{"formula": "fergusonite YNbO₄", "xc": "r²SCAN", "unit cell volume (Z = 4) [Å³]": 295.4, "volume per atom [Å³]": 12.31}